We ran r2SCAN on CaC2-type cerium dicarbide (nonmagnetic calculation) and found that its bulk modulus B0 is 108 GPa.
We ran r²SCAN+U on FeIn2O4 (space group I41/amd) and found that its bulk modulus B0 is 154 GPa.
When LaAuO3 (space group Pbcm) is calculated with r2SCAN, the bulk modulus B0 is 116 GPa.
When La2MgAlN (space group P4/mmm) is calculated with r2SCAN, the bulk modulus B0 is 71 GPa.
We ran r2SCAN on BaAuInAl2 (space group I4mm) and found that its bulk modulus B0 is 60 GPa.
We ran r2SCAN on La3Zr2TaN6 (space group C2/m) and found that its bulk modulus B0 is 198 GPa.
When PbTi2O5 (space group Pmmn) is calculated with r2SCAN, the bulk modulus B0 is 54 GPa.
When YSc3As4 (space group Cmmm) is calculated with r2SCAN, the bulk modulus B0 is 88 GPa.